Computed values

crystal	symmetry	system	method	result
Ba3Cu2Sn4	C2/m	-	r²SCAN	density of states at the Fermi level with spin-orbit coupling 0.62 per eV per atom
Ti3SiC2	P63/mmc	(10-10) surface	r2SCAN+rVV10	E_surf 2.35 J/m²
Ca5Pd2Pt	I4/mcm	-	r²SCAN	mean Bader charge on calcium atoms 1.27 e; mean Bader charge on palladium atoms -1.79 e; mean Bader charge on platinum atoms -2.71 e
Rb2CrI6	Fm-3m	-	r2SCAN+U+rVV10	electric field gradient Vzz at Rb 0.00 ×10²¹ V/m²; electric field gradient Vzz at Cr 0.00 ×10²¹ V/m²; electric field gradient Vzz at I 21.8 ×10²¹ V/m²; I quadrupolar asymmetry parameter ηQ 0.00; absolute value of eQV_zz/h at the iodine nucleus 363 MHz; highest zero-field quadrupole resonance frequency of the I nuclei 109 MHz
Y3Ni8Sn	R3m	-	r²SCAN	Y 4d PDOS per atom integrated over occupied states 2.4; normalized first moment of the occupied Y 4d projected density of states about EF -2.66 eV; Ni 3d PDOS per atom integrated over occupied states 8.9; normalized first moment of the occupied Ni 3d projected density of states about EF -1.84 eV; Sn 5s PDOS per atom integrated over occupied states 1.4; normalized first moment of the occupied Sn 5s projected density of states about EF -8.23 eV
Ba10SrCa6	C2/m	-	r²SCAN	mean Bader charge on barium atoms 0.45 e; mean Bader charge on strontium atoms 0.52 e; mean Bader charge on calcium atoms -0.84 e
SrPt4P6	C2/c	n-type carriers	HSE06 with spin–orbit coupling	Seebeck coefficient S at T = 900 K and doping concentration 1e+18 cm⁻³ -401 uV/K; Seebeck coefficient S at T = 900 K and doping concentration 1e+19 cm⁻³ -376 uV/K; Seebeck coefficient S at T = 900 K and doping concentration 1e+20 cm⁻³ -198 uV/K; Seebeck coefficient S at T = 900 K and doping concentration 1e+21 cm⁻³ -72 uV/K
PdNi2AgCu2	Cmmm	-	PBEsol+SOC	net magnetization 0.14 μB/atom